r²SCAN gives trigonal IrScSrO6 (P312, No. 149) a Curie temperature of 147 K, a mean field temperature of 200 K, a Curie Weiss temperature of 200 K and a magnon bandwidth of 92 meV.
r2SCAN+U predicts that monoclinic Eu2CN2Cl2 (C2/m, No. 12) has a Curie temperature of 7.6 K, a mean field temperature of 10 K, a Curie Weiss temperature of 10 K, a magnon bandwidth of 1.2 meV, a spin wave stiffness of 2.3 meV Å² and an exchange stiffness of 0.09 pJ/m.
r²SCAN predicts that Rh2Pd3Pt2 (C2/m) has a Curie temperature of 626 K, a mean field temperature of 855 K, a Curie Weiss temperature of 719 K and a magnon bandwidth of 1030 meV.
r²SCAN predicts that rhombohedral MnMg2BiO6 (R3, No. 146) has a Curie temperature of 283 K, a mean field temperature of 342 K, a Curie Weiss temperature of 342 K, a magnon bandwidth of 120 meV, a spin wave stiffness of 478 meV Å² and an exchange stiffness of 3.5 pJ/m.